compound  space group  method  free-carrier plasma energy without interband screening [eV]  smallest eigenvalue of the unscreened plasma frequency tensor [eV]  energy of the lowest plasmon mode [eV]  plasmonic FOM (−Re ε/Im ε) at 633 nm  solar absorptivity of the opaque material [%]  fraction of daylight transmitted by a 10-nm-thick film [%]
Sr2Pd4Ga3Sn  P-4m2  r2SCAN  4.67  3.41  11.71  1.4  28  41